Simulation summary

With r2SCAN, we obtain for SrHgPb (P63mc) a r2SCAN product of volumetric thermal expansion coefficient and isothermal bulk modulus at 300 K of 2.67 MPa/K.
With r2SCAN, we obtain for BeB2S4 (No. 121) a r2SCAN product of volumetric thermal expansion coefficient and isothermal bulk modulus at 300 K of 1.77 MPa/K and a thermoelastic relaxation strength at 300 K (r2SCAN) of 4.66 parts per thousand.